Simulation summary

monoclinic Ag2GaAlO4 [Pc] / HSE06 hybrid DFT / total spin moment per formula unit: 0.00 μB
Fe4Co3Ni [P4/mmm] / r2SCAN+rVV10 / total spin moment per formula unit: 18.46 μB
orthorhombic YMo2Co10 [Immm] / GGA-PBE / total spin moment per formula unit: 12.5 μB
cubic Ni2Zn2OF6 [Fd-3m] / PBE+U / total spin moment per formula unit: 0.00 μB
Sr2FeNbO6 [C2/m] / DFT-LDA (remark: not the ground state) / total spin moment per formula unit: 1.42 μB
orthorhombic Zr2Pt2GaSb [Pmc2_1] / r2SCAN meta-GGA (remark: the magnetic order is undecided) / total spin moment per formula unit: 0.53 μB
monoclinic LaCrPO6 [Cc] / r2SCAN+U (remark: the magnetic order is undecided) / total spin moment per formula unit: 2.00 μB
hexagonal KSi2O3N [P6_322] / r2SCAN meta-GGA / total spin moment per formula unit: 0.00 μB
hexagonal BaSiC3 [P6/mmm] / r2SCAN meta-GGA / total spin moment per formula unit: 0.00 μB
pyrochlore La2Hf2O7 [Fd-3m] / HSE06 hybrid DFT / total spin moment per formula unit: 0.00 μB
trigonal LiAlAs [P-3m1] / r2SCAN meta-GGA / total spin moment per formula unit: 0.00 μB
cubic LuMnRhPd [F-43m] / r2SCAN meta-GGA / total spin moment per formula unit: 4.6 μB
orthorhombic NaVTeO6 [Ima2] / r2SCAN+U / total spin moment per formula unit: 0.00 μB
NdNiAl [Pnma] / GGA-PBEsol (remark: 4f moments left out) / total spin moment per formula unit: 0.00 μB
cubic antiperovskite Ba3SnO / r2SCAN+rVV10 / total spin moment per formula unit: 0.00 μB
rhombohedral Cu4TiS4 [R3m] / HSE06 hybrid DFT / total spin moment per formula unit: 0.00 μB
tetragonal Lu2W3O12 [P-42_1m] / r2SCANh / total spin moment per formula unit: 0.00 μB
hexagonal CeFeCo3Cu [P-6m2] / r2SCAN meta-GGA / total spin moment per formula unit: 5.96 μB
rhombohedral IrCo [R-3m] / DFT-LDA (remark: other calculations of this phase find no net moment) / total spin moment per formula unit: 1.55 μB
tetragonal Ni4Te3SO4 [I4mm] / r2SCAN meta-GGA (remark: another spin order may be lower) / total spin moment per formula unit: 4.21 μB
monoclinic FeIr4Ni2Pd [Pm] / AM05 (remark: another spin order may be lower) / total spin moment per formula unit: 3.53 μB
monoclinic Zn2Sn3O8 [C2/m] / r2SCANh / total spin moment per formula unit: 0.00 μB
tetragonal MnFe2Pt2Co5 [P4mm] / optB88-vdW (remark: another spin order may be lower) / total spin moment per formula unit: 16.56 μB
hexagonal Nb3VSe6 [P6_322] / r2SCAN meta-GGA / total spin moment per formula unit: 2.03 μB